Computed values

Sn2PtS5Se in Cm was studied in HSE06+D3(BJ) (remark: doubtful: it includes the strain energy of another functional's geometry), where its enthalpy of formation equals -0.58 eV/atom.

Ta₅C₃P₂ in R3̄m, no. 166 was studied in PET-OMAD-S (machine-learned potential), where its enthalpy of formation equals -0.79 eV/atom.

thortveitite-type Mn₂P₂O₇ was studied in r²SCANh, where its enthalpy of formation equals -2.43 eV/atom.

Within r²SCAN, the Y-Cu-Zn-Ga compound YCu₄ZnGa₂ in R3̄m, no. 166 is found to have an enthalpy of formation of -0.24 eV/atom.